DFT results

Zr<sub>2</sub>Au [I4/mmm, tetragonal]; DFT (r2SCAN); plasma energy: 3.66 eV; rms band velocity at the Fermi level: 5.17 ×10⁵ m/s; ρ·λ: 20.3 ×10⁻¹⁶ Ω m²; ω<sub>p</sub>,min: 3.55 eV; maximum Drude plasma frequency: 3.72 eV; ρλ product along the best axis: 19.6 ×10⁻¹⁶ Ω m²
Y<sub>2</sub>Zr<sub>3</sub>Zn<sub>2</sub> [R3m, rhombohedral]; DFT (r2SCAN); ε<sub>2</sub>^inter(0.5 eV): 78; ε<sub>2</sub>^inter(0.75 eV): 56; ε<sub>2</sub>^inter(1 eV): 43; ε<sub>2</sub>^inter(1.25 eV): 30; ε<sub>2</sub>^inter(1.5 eV): 31; ε<sub>2</sub>^inter(2 eV): 26
V<sub>3</sub>FeRu<sub>4</sub> [R-3m, rhombohedral]; DFT (r2SCAN); bulk elastic modulus: 253 GPa
BaPdCuGe<sub>2</sub> [I-4m2, tetragonal]; DFT (r2SCAN); ΔH<sub>f</sub>: -0.50 eV per atom
CrFe2GaN [C2/m]; DFT (r2SCAN); number of 4p electrons per gallium atom in filled states: 2.6; E<sub>F</sub>-referenced center of mass of the occupied Ga 4p partial DOS: -3.51 eV; number of 2p electrons per nitrogen atom in filled states: 4.3; E<sub>F</sub>-referenced center of mass of the occupied N 2p partial DOS: -6.73 eV
Cs<sub>2</sub>NaCuF<sub>6</sub> [Fm-3m, cubic]; r2SCAN shifted to the HSE06 gap; long-wavelength refractive index: 1.58; electronic dielectric constant: 2.50; real part of the complex refractive index at 589 nm: 1.61; ν<sub>d</sub>: 32; lowest photon energy with direct absorption coefficient α<sub>dir</sub> ≥ 1 μm⁻¹: 4.18 eV; calculated excess of the optical onset over the energy gap: 0.12 eV
MnCo [P4/mmm, tetragonal]; DFT (r2SCAN); G-modulus: 89 GPa; E: 223 GPa
TaWAl [Fmm2]; DFT-PBEsol (remark: without LO-TO splitting); ω<sub>max</sub>(Γ): 344 cm⁻¹
YNiSb<sub>2</sub> [P4/nmm, tetragonal]; DFT (r2SCAN); V<sub>zz</sub> at the Y nucleus: -1.99 ×10²¹ V/m²; EFG asymmetry parameter η at the Y site: 0.00; V<sub>zz</sub> at the Ni nucleus: 1.06 ×10²¹ V/m²; EFG asymmetry parameter η at the Ni site: 0.00; modulus of the nickel nuclear quadrupole coupling e²Qq/h: 4.14 MHz; highest Ni NQR frequency: 2.07 MHz
InGa3AsSb3 [P3m1], on the lattice of InGa3PSb3; PET-MAD-S 1.6 (machine-learned potential); minimum optical phonon frequency ω<sub>min</sub> at the Γ point (imaginary modes negative): 30.20 cm⁻¹
In<sub>7</sub>P<sub>4</sub>As<sub>2</sub>Sb [R3m, rhombohedral]; PET-OMat-S (machine-learned potential); cell volume per atom: 28.7 Å³ per atom
SrCr<sub>6</sub>Ge<sub>6</sub> [Amm2, orthorhombic]; DFT (r2SCAN); ΔH<sub>f</sub>: -0.10 eV per atom
Ru<sub>7</sub>Cu [Cmm2, orthorhombic]; DFT-PBEsol; minimum optical phonon frequency ω<sub>min</sub> at the Γ point (imaginary modes negative): 130.5 cm⁻¹; electron-phonon coupling strength λ: 0.506; electron mean free path at room temperature: 3.285 nm
La<sub>2</sub>CoGa<sub>6</sub>(110) surface [Fm-3m, cubic], outermost layer 2 Ga, subsurface La<sub>2</sub>CoGa<sub>2</sub>; DFT (r2SCAN); specific surface energy: 1.09 J/m^2
Zn<sub>2</sub>MnNbO<sub>6</sub> [P1, triclinic]; r2SCAN+rVV10; ΔH<sub>f</sub>: -2.21 eV per atom
amorphous Si84Na16 oxide; r2SCAN+rVV10 (remark: a learned potential made the glass); average Born effective charge of Na: 1.07 e; average Born effective charge of O: -1.61 e; average Born effective charge of Si: 3.16 e
TaFe5 [F-43m]; DFT (r2SCAN); Fermi-level DOS projected onto Ta 5d orbitals (per eV per Ta atom): 0.56; Fermi-level DOS projected onto Fe 3d orbitals (per eV per Fe atom): 0.46
Nb15Si4N21 [P3m1]; DFT (r2SCAN); maximum local moment m<sub>max</sub>: 0.12 Bohr magnetons; magnetisation μ<sub>0M</sub>: 0.02 T; spin polarization ratio at the Fermi energy (absolute value): 15 %
FeSn2 [I4/mcm], (101) surface, ending in Sn over Fe; DFT (r2SCAN); Fe magnetic moment (topmost sites, within atomic spheres): 2.64 Bohr magnetons
BaPdTeO6 [P312], Pd vacancy, in equilibrium with the phases into which the crystal would decompose; r2SCAN with HSE06 band edges (remark: further charges may be stable); E<sub>f</sub>(q = 0, E<sub>F</sub> = E<sub>VBM</sub>): 5.74 eV; E<sub>f</sub>(q = -1, E<sub>F</sub> = E<sub>VBM</sub>): 7.67 eV; E<sub>f</sub>(q = -2, E<sub>F</sub> = E<sub>VBM</sub>): 9.87 eV; E<sub>f</sub>(q = -3, E<sub>F</sub> = E<sub>VBM</sub>): 12.63 eV; E<sub>f</sub>(q = -4, E<sub>F</sub> = E<sub>VBM</sub>): 15.48 eV
KAg<sub>2</sub>NpCl<sub>8</sub> [P-1, triclinic]; r2SCAN+rVV10 shifted to the HSE06 gap; lowest photon energy with direct absorption coefficient α<sub>dir</sub> ≥ 10 μm⁻¹: 0.33 eV; 589 nm absorption coefficient due to k-conserving transitions: 4.5 per μm
Pnma ZrGe(001) on P63/mmc MnTe(10-10); r2SCAN+rVV10 (remark: this method failed a lab check: work of separation); separation work: 0.974 J/m^2
Sr4MoO6 [C2/c]; r2SCAN+U; elastic modulus c<sub>11</sub>: 194 GPa; elastic modulus c<sub>12</sub>: 67.0 GPa; elastic modulus c<sub>13</sub>: 68.8 GPa; elastic modulus c<sub>22</sub>: 152 GPa; elastic modulus c<sub>23</sub>: 63.7 GPa; elastic modulus c<sub>33</sub>: 178 GPa
BaPbO<sub>2</sub> [P2<sub>1</sub>/c, monoclinic]; DFT (r2SCAN); average Bader charge of Ba: 1.54 e; average Bader charge of Pb: 1.13 e; average Bader charge of O: -1.34 e
NH<sub>4</sub>CuPO<sub>4</sub>·H<sub>2</sub>O [P2<sub>1</sub>/c, monoclinic]; r2SCAN+U+rVV10; net spin moment: 0.04 μB per atom
HfTiN [P4/nmm, tetragonal], at the lattice parameters of HfCrN; DFT (r2SCAN) (remark: doubtful); bulk elastic modulus: 272 GPa
Y4Rh3Pt [P4/mmm]; PBEsol+SOC; density of states within about 0.2 eV of the Fermi energy: 0.509 states/eV per atom
bismuth diselenide (BiSe<sub>2</sub>) [C2/m, monoclinic]; r2SCAN+rVV10; in-plane electron effective mass: 0.31 m_e; electron DOS effective mass: 0.35 m_e; N<sub>c</sub> at room temperature: 5.3e+18 cm⁻³; ΔE to next CB: 1.45 eV; hole mass: 0.41 m_e; in-plane m<sub>h</sub>*: 0.30 m_e
Mn<sub>6</sub>ZnGe<sub>6</sub> [P6/mmm, hexagonal]; DFT (r2SCAN); electronic density of states at the Fermi level N(E<sub>F</sub>): 0.31 per eV per atom
MnAlCrO<sub>4</sub> spinel [Imma, orthorhombic]; r2SCAN+U and HSE06; frequency of the strongest IR mode: 423 cm⁻¹; highest infrared intensity among the vibrational modes: 796 km/mol; infrared intensity sum: 4846 km/mol; highest infrared-active longitudinal optical mode frequency: 759 cm⁻¹
SrCaPd2Zn [Imm2]; DFT (r2SCAN); modulus of the calcium nuclear quadrupole coupling e²Qq/h: 2.16 MHz; highest Ca NQR frequency: 0.427 MHz; V<sub>zz</sub> at the Pd nucleus: -11.8 ×10²¹ V/m²; EFG asymmetry parameter η at the Pd site: 0.85; modulus of the palladium nuclear quadrupole coupling e²Qq/h: 188 MHz; highest Pd NQR frequency: 50.9 MHz
I-42d ZnGeAs2(110) on I-42d CdSnP2(110); r2SCAN+rVV10 with dielectric-dependent hybrid r2SCAN band edges (remark: not checked against measurements); hole barrier from ZnGeAs<sub>2</sub> into CdSnP<sub>2</sub>: 0.43 eV; electron barrier from CdSnP<sub>2</sub> into ZnGeAs<sub>2</sub>: 0.12 eV